Computed values

| compound | space group | case | theory | remark | result | experiment |
|---|---|---|---|---|---|---|
| LiAg3O2 | Ibam | - | r²SCAN | - | density 7.18 g/cm³; energy above competing phases -26 meV/atom; cohesive energy 3.31 eV/atom | density 7.04 g/cm³ |
| ScAlN2 | R-3m | - | r2SCAN+rVV10 | - | density 4.25 g/cm³; energy above competing phases 170 meV/atom; cohesive energy 6.19 eV/atom | - |
| PbMg2S2Se | Cmc2_1 | - | HSE | - | density 4.083 g/cm³; mean distance to the nearest neighbour 2.539 Å; lattice constant a 13.34 Å; lattice constant b 7.569 Å; lattice constant c 6.429 Å; mean distance from the Mg site to its 6 nearest neighbours 2.978 Å | - |
| K4MgP14 | C2/c | - | r²SCAN | - | density 1.96 g/cm³; energy above competing phases 30 meV/atom; cohesive energy 3.21 eV/atom | - |
| amorphous WB alloy (atomic ratio W:B = 72:28) | - | - | r²SCAN | a learned potential made the glass | density 16.757 g/cm³; mean coordination 11.907; mean bond length 2.684 Å; formation energy 0.129 eV/atom | - |
| amorphous aluminum silicon oxynitride (Al₀.₇Si₀.₃O₁.₁N₀.₃₆₇) | - | - | r2SCAN+rVV10 | a learned potential made the glass | density 2.99 g/cm³ | - |
| layered antiperovskite Na4OI2 | - | - | r²SCAN | - | density 3.52 g/cm³; energy above competing phases -6 meV/atom; cohesive energy 2.84 eV/atom | - |
| PuRu3B2 | P6/mmm | - | r²SCAN | - | density 12.1 g/cm³ | - |
| Tm2S3 | P6_3/mcm | - | r2SCANh | - | density 5.35 g/cm³; energy above competing phases 118 meV/atom | Tm2S3 (novel type): density 6.06 g/cm³ (after shock compression) |
| Ir2PdGe | P2_1/m | - | r²SCAN | - | density 15.78 g/cm³; energy above competing phases 70 meV/atom; cohesive energy 5.77 eV/atom; states at Fermi level 0.53 per eV per atom | - |
| RhZnAl4 | I4_1/amd | - | r²SCAN | - | density 4.508 g/cm³; mean distance to the nearest neighbour 2.521 Å; lattice constant a 5.894 Å; lattice constant c 11.71 Å; mean distance from the Rh site to its 8 nearest neighbours 2.508 Å | - |
| marcasite LiO2 | Pnnm | - | r²SCAN | - | density 2.40 g/cm³; energy above competing phases 42 meV/atom; cohesive energy 3.39 eV/atom | - |
| Zr2TlIn | P4/mmm | - | r²SCAN | - | density 9.38 g/cm³; energy above competing phases 7 meV/atom; cohesive energy 4.26 eV/atom; states at Fermi level 0.58 per eV per atom | - |
| AlGa3S6 | P1 | - | r²SCAN | - | density 3.239 g/cm³; mean distance to the nearest neighbour 2.238 Å; lattice constant a 6.467 Å; lattice constant b 6.491 Å; lattice constant c 7.050 Å; mean distance from Ga to its 4 nearest neighbours 2.292 Å | - |
| CdIn26P26Se | F-43m | no spin | r²SCAN | - | density 4.73 g/cm³; cohesive energy 3.23 eV/atom | - |
| amorphous Si64B24Ca12 oxynitride with 33% N | - | - | r2SCAN+rVV10 | a learned potential made the glass | density 2.463 g/cm³; Young's modulus 87.929 GPa; mean coordination of the cations 3.996; mean bond length 1.777 Å; formation energy -2.236 eV/atom | - |
| TlCu2TaS4 | Ama2 | - | r²SCAN | - | density 5.65 g/cm³; energy above competing phases 0 meV/atom; cohesive energy 4.47 eV/atom | - |
| Bi7In9O24 | P1 | nonmagnetic calculation | r2SCANh | - | density 8.74 g/cm³ | - |
| ScWO3(OH)3 | P6_3 | - | r2SCAN+rVV10 | - | density 4.25 g/cm³; cohesive energy 5.49 eV/atom | - |
| a-GeSiTeSe (atomic ratio Ge:Si:Te:Se = 50:14:15:21) | - | - | r2SCAN+rVV10 | a learned potential made the glass | density 4.77 g/cm³ | - |
| Cd3SnPbSe5 | R3m | - | r²SCAN | - | density 7.004 g/cm³; mean distance to the nearest neighbour 2.893 Å; lattice constant a 4.144 Å; lattice constant c 50.60 Å; mean distance from the Pb site to its 6 nearest neighbours 3.058 Å | - |
| CaGe2P2 | P42mc | - | r²SCAN | - | density 3.67 g/cm³ | - |
| Sb4Te | P-3m1 | - | r2SCAN+D4 | - | density 6.32 g/cm³; energy above competing phases 45 meV/atom; states at Fermi level 0.30 per eV per atom | - |
| ZnIr2Se4 | Fd-3m | - | r²SCAN | - | density 8.79 g/cm³; energy above competing phases 25 meV/atom; cohesive energy 4.18 eV/atom | - |
| amorphous Si65Ge15B11La9 oxide | - | - | r2SCAN+rVV10 | a learned potential made the glass | density 2.83 g/cm³ | - |
| amorphous Ge11Ga6Te66Se17 | - | - | r2SCAN+rVV10 | a learned potential made the glass | density 5.300 g/cm³; Young's modulus 20.2 GPa; mean coordination 2.49; mean bond length 2.652 Å; formation energy -0.0313 eV/atom | - |
| BiInGeO5 | C2/c | - | r²SCAN | - | density 7.31 g/cm³ | - |
| CuZr2O5 | P-1 | - | r²SCAN | - | density 5.97 g/cm³; cohesive energy 6.63 eV/atom | - |
| InTiO3 | P21/c | - | r2SCAN+U | - | density 5.14 g/cm³; energy above competing phases 126 meV/atom | - |
| PtAl4 | R-3m | - | r²SCAN | - | density 6.434 g/cm³; mean distance to the nearest neighbour 2.684 Å; lattice constant a 2.899 Å; lattice constant c 32.23 Å; mean distance from the Pt site to its 6 nearest neighbours 2.608 Å | - |
| a-Zr23.4La15.6O42.7N18.3 | - | - | r2SCAN+rVV10 | a learned potential made the glass | density 5.73 g/cm³ | - |
| FeCo5 | Cmmm | - | r²SCAN | - | density 8.86 g/cm³; cohesive energy 4.71 eV/atom; states at Fermi level 0.56 per eV per atom | - |